Task: estimate the DFT-r2SCAN result for amorphous Fe50Co31B13C6 (remark: a learned potential made the glass).
Answer: gravimetric density 7.737 g/cm³, mean coordination number (MCN) 12.08, average nearest-neighbor bond length 2.458 angstrom and energy of formation ΔE_f 0.075 eV atom⁻¹

Q: What does DFT-r2SCAN give for LaV3O9 (space group P21/m) (temperature: 600 K)?
A: The 100 × F_cubic/F_harmonic at classical thermal displacements is 20, the four-phonon percentage of the total scattering rate of heat-carrying phonons is 23 and the Wigner coherence term as a percentage of total κ_L is 43.

Q: What does MACE-MPA-0 (machine-learned potential) give for Mn5In (space group Cmmm)?
A: The K_0 is 127 GPa.

Task: estimate the PBEsol+SOC result for LaNiCu2 (space group R3m).
Answer: mean density of states in a window of roughly ±0.2 eV centred on E_F 0.575 states/eV per atom and Fermi-surface average of v_F 3.435 10⁵ m/s

Task: estimate the DFT-r2SCAN result for Cs2HfGe3O9 (space group P63/m) (at 300 K).
Answer: single-grain lattice thermal conductivity κ_l (a axis, 100 nm grain) 1.0 W m⁻¹ K⁻¹, lattice thermal conductivity along the b axis within a single 100 nm grain 1.0 W m⁻¹ K⁻¹ and c-axis lattice thermal conductivity of a single 100 nm grain 1.3 W m⁻¹ K⁻¹

Q: What does r2SCAN+U shifted to the HSE06 gap give for TiTa2O6 (space group P42/mnm)?
A: The theoretical energy difference ΔE (absorption onset minus band gap) is 0.00 eV and the threshold energy for direct absorption of 10 per micrometer is 1.10 eV.

Task: estimate the DFT (LDA) result for Zr3InB (space group Pm-3m) (remark: without LO-TO splitting).
Answer: ω_max(Γ) 623 cm-1

Task: estimate the Boltzmann equation in r2SCAN, with Sn's mass set to 27 result for MgAl2SnP4 (space group I-4) (temperature: 300, grain: 20, mass of: Sn, mass: 27.0).
Answer: coherence fraction κ_C/(κ_P + κ_C) at room temperature from r2SCAN BTE calculations with one element's mass modified 0.32 %, 4-phonon to total scattering rate ratio τ_4ph⁻¹/τ_tot⁻¹ for heat-carrying modes with one element's mass rescaled (phonon BTE, r2SCAN, 300 K) 7.6 %, phonon mean free path at 50% cumulative lattice thermal conductivity at room temperature (BTE, r2SCAN, one element's mass changed) 241.0 nm, κ_ph,a (300 K, r2SCAN BTE, modified mass for one atomic species) 44.95 W m⁻¹ K⁻¹, b-axis lattice thermal conductivity at room temperature (BTE, r2SCAN) with the atomic mass of one element changed 44.95 W m⁻¹ K⁻¹ and lattice thermal conductivity along the c axis at room temperature (BTE, r2SCAN, one element's mass modified) 43.36 W m⁻¹ K⁻¹

Q: What does DFT-HSE06 give for a neutral Zn interstitial in CdHg4ZnS6 (space group Cm) (36-atom cell)?
A: The theoretical widest DOS gap near the Fermi level E_F is 0.985 eV and the theoretical energy of the lowest unoccupied state relative to the highest occupied state is 0.000 eV.

Q: What does r2SCAN+rVV10 with HSE06 band edges give for the 2D heterostructure ZrSe2/PtTeSe?
A: The conduction band discontinuity ΔE_c (positive if higher in ZrSe2) is -0.353 eV.

Task: estimate the r2SCAN and HSE06 result for AgPdF6 (space group P-1).
Answer: electronic part of the relative permittivity (ε_el) 3.60, ionic permittivity 2.31, index of refraction 1.90, refractive index anisotropy (Δn) 0.148, R (below E_g) 0.096 and electronic polarizability α_e 11.8 Å³ per formula unit

Q: What does DFT-r2SCAN give for WNi3Rh (space group P21/m)?
A: The ρλ product along the least favorable axis is 26.8 ×10⁻¹⁶ Ω m².

Task: estimate the r2SCANh result for Ag2CuPS4 (space group I-4).
Answer: formation energy -0.3 eV atom⁻¹

Q: What does DFT-r2SCAN give for Sc4GePTe2 (space group P2/m)?
A: The D(E_F) is 0.33 per eV per atom.

Q: What does DFT-PBEsol give for Ti3Co2NiSi3 (space group Cm) ((001) in-plane biaxial strain of +0.75%)?
A: The atomic volume is 14 A^3/atom.

Q: What does r2SCAN+rVV10 give for Ba2BiInS5 (space group Cmc21) (temperature: 600 K)?
A: The κ-weighted median phonon group velocity for transport along the least conductive direction is 1.5 km s⁻¹ and the τ_median of heat carriers along the axis of smallest κ is 11 ps.

Q: What does HSE06 + spin-orbit coupling give for electron carriers in Ba3Ti3O6(BO3)2 (space group P-62m)?
A: The Seebeck coefficient α for a doping density of 1e+18/cm³ at 600 K is -639 μV/K, the Seebeck coefficient α for a doping density of 1e+19/cm³ at 600 K is -441 μV/K, the Seebeck coefficient α for a doping density of 1e+20/cm³ at 600 K is -248 μV/K and the Seebeck coefficient α for a doping density of 1e+21/cm³ at 600 K is -69 μV/K.

Q: What does r2SCAN shifted to the HSE06 gap give for Sm2Ta2O7Cl2 (space group C2/m)?
A: The index of refraction at 589 nm for light polarized 40° from the c-axis is 2.10, the n(589 nm) at 16° from the a axis is 2.11 and the index of refraction for b-polarized light (589 nm) is 2.13.

Task: estimate the r2SCAN+rVV10 result for C22H13F (space group P21).
Answer: electron effective mass m* 4.30 m0

Task: estimate the DFT-r2SCAN result for BaPt2Ge (space group Pnma).
Answer: interband contribution to ε_2 at 3 eV 12 and interband contribution to ε_2 at 5 eV 5.5

Task: estimate the r2SCAN+rVV10 with HSE06 band edges result for a substitutional erbium impurity at the germanium site in α-GeTe (space group R3m, no. 160) (remark: further charges may be stable; 4f levels left out).
Answer: (+1/0) thermodynamic transition level above the valence band edge 0.72 eV and (+1/0) thermodynamic transition level below the conduction band edge 0.00 eV

Task: estimate the DFT-HSE06 result for C11H6ClMnO4S (space group P-1).
Answer: theoretical band gap E_g 3.7 eV

Q: What does HSE06 + spin-orbit coupling give for electron carriers in ABW-type LiZnPO4·H2O?
A: The Seebeck coefficient α for a doping density of 1e+18/cm³ at room temperature is -412 μV/K, the Seebeck coefficient α for a doping density of 1e+19/cm³ at room temperature is -220 μV/K and the Seebeck coefficient α for a doping density of 1e+20/cm³ at room temperature is -72 μV/K.

Task: estimate the r2SCAN+rVV10 result for Ba2ZnSbN (space group P21/m).
Answer: ΔE_hull 0.0 meV/atom, E_coh 3.67 eV atom⁻¹, volumetric mass density 5.59 g/cm³ and heat of formation with spin-orbit effects included -0.927 eV atom⁻¹

Q: What does DFT-r2SCAN give for La4CoCd (space group F-43m)?
A: The stiffness coefficient c11 is 58.8 GPa, the stiffness coefficient c12 is 38.8 GPa and the stiffness coefficient c44 is 17.8 GPa.

Task: estimate the r2SCAN+U shifted to the HSE06 gap result for K2Co3ScF12 (space group C2/m).
Answer: theoretical energy difference ΔE (absorption onset minus band gap) 0.57 eV, threshold energy for direct absorption of 10 per micrometer 2.83 eV, direct contribution to the absorption coefficient at 589 nm 2.3 per μm and theoretical maximum power conversion efficiency of a 0.5 μm thick solar cell from direct absorption 16.4 %

Task: estimate the DFT-HSE06 result for Ac6MnSi2S14 (space group P3).
Answer: theoretical band gap E_g 2.7 eV

Task: estimate the r2SCAN with HSE06 band edges result for sillimanite (Al2SiO5) (remark: only lower bounds).
Answer: p-type pinning energy E_pin(p) − E_VBM 1.83 eV and n-type doping limit below the CBM 1.60 eV

Q: What does r2SCAN+U and HSE06 give for YBiFe2O6 (space group R3)?
A: The stiffness coefficient c11 is 286 GPa, the stiffness coefficient c12 is 147 GPa, the stiffness coefficient c13 is 80.7 GPa, the stiffness coefficient c33 is 170 GPa, the stiffness coefficient c44 is 64.6 GPa and the stiffness coefficient c14 is 7.9 GPa.

Task: estimate the HSE06 + spin-orbit coupling result for p-type carriers in Zn2SnTe4 (space group P-42m).
Answer: largest ratio of power factor to scattering time at room temperature 5.7 ×10¹⁰ W/(m K² s), largest ratio of power factor to scattering time at 600 K 22 ×10¹⁰ W/(m K² s) and largest ratio of power factor to scattering time at 900 K 43 ×10¹⁰ W/(m K² s)

Task: estimate the DFT-r2SCAN result for Pb2ReO5 (space group P2/c).
Answer: ΔE_hull 30 meV/atom, E_coh 4.93 eV atom⁻¹, volumetric mass density 9.83 g/cm³ and heat of formation with spin-orbit effects included -1.424 eV atom⁻¹

Q: What does DFT-r2SCAN give for MgZnS2 (space group Pmn21) (at 600 K)?
A: The lattice contribution to the thermal conductivity is 6.7 W m⁻¹ K⁻¹, the κ_lat without phonon-isotope scattering is 6.8 W m⁻¹ K⁻¹, the lattice thermal conductivity at a grain size of 100 nm is 4.1 W m⁻¹ K⁻¹, the lattice thermal diffusivity (D_lat) is 3.5 mm²/s, the heat capacity at constant volume (C_v) is 1.90 MJ/(m³ K) and the specific-heat-weighted anharmonic phonon linewidth in percent of frequency is 2.8.